Q: What does DFT-r2SCAN give for trigonal TlRaIO6 [P312] (remark: without LO-TO splitting)?
A: The highest zone-center phonon frequency is 684 cm-1.

Task: estimate the rVV10 result for monoclinic ZrHfSe2Te2 [P2/m].
Answer: lowest optical phonon at the zone centre (negative if imaginary) 38.29 cm⁻¹

Q: What does DFT-r2SCAN give for hexagonal LuAlSn [P-6m2]?
A: The volume is 22.0 Å³/atom.

Task: estimate the DFT-r2SCAN result for orthorhombic NbIr5 [Cmmm].
Answer: field gradient Vzz (Nb) 2.97 ×10²¹ V/m², field gradient's asymmetry (Nb) 0.21, quadrupole coupling size (Nb) 23.0 MHz and highest NQR line (Nb) 3.82 MHz